Calculated properties

Q: What does DFT (r2SCAN) give for ZrOs2 (P6_3/mmc, hexagonal)?
A: The density is 15.60 g/cm³, the energy above competing phases is -10 meV/atom, the cohesive energy is 7.74 eV/atom and the states at Fermi level is 0.80 per eV per atom.